Simulation summary

Calculations on CaGa2N2 in P-6m2 with r²SCAN yield a net moment of 0.00 μB/formula unit.